DFT results

At the HSE06 hybrid DFT level, Cs2AgAlBr6 (Fm-3m) shows a highest vibration at Γ, without the longitudinal shift, in HSE06 of 258 cm⁻¹, a strength of the strongest infrared line in HSE06 of 1607 km/mol per formula unit, a strength per volume of all the infrared lines in HSE06 of 6.33 km/mol per Å³, a share of the strongest infrared line in the strength of all, in HSE06 of 79 % and a frequency of the strongest infrared line in HSE06 of 258 cm⁻¹.

At the HSE06 hybrid DFT level, the silver copper aluminum sulfide AgCuAl₂S₄ (I-42m) shows a highest vibration at Γ, without the longitudinal shift, in HSE06 of 461 cm⁻¹, a strength of the strongest infrared line in HSE06 of 1544 km/mol per formula unit, a strength per volume of all the infrared lines in HSE06 of 17.40 km/mol per Å³, a share of the strongest infrared line in the strength of all, in HSE06 of 56 % and a frequency of the strongest infrared line in HSE06 of 412 cm⁻¹.